Calculated properties

At the HSE06+SOC level, negative charge carriers (e⁻) in calcium-ferrite-type CaGa$_{2}$O$_{4}$ shows a Seebeck coefficient at 600 K (doping 1e+18 per cm³) of -437 μV/K, a Seebeck coefficient at 600 K (doping 1e+19 per cm³) of -244 μV/K and a Seebeck coefficient at 600 K (doping 1e+20 per cm³) of -87 μV/K.

At the DFT (r2SCAN) level, Ga3 Nb2 [Fdd2] shows a mean Bader charge (Nb) of 0.79 e and a mean Bader charge (Ga) of -0.53 e.

At the r²SCAN+U level, B2 Ni1 O6 Ti1 [R$\bar{3}$] (temperature: 300) shows a share of the heat-carrying phonons' scattering that is by four-phonon collisions at 300 K by the Boltzmann equation in r2SCAN+U of 3.7 % and a free path beyond which half of the heat is carried at 300 K by the Boltzmann equation in r2SCAN+U of 30.9 nm.

At the r²SCAN+rVV10 level, monolayer WSSe (S side down) on NbS2 shows a unrelaxed work of separation of 0.322 J/m², a spacing of 3.214 Å, a work function of the contact of 6.297 eV and a change of vacuum level on adding the sheet of -1.197 eV.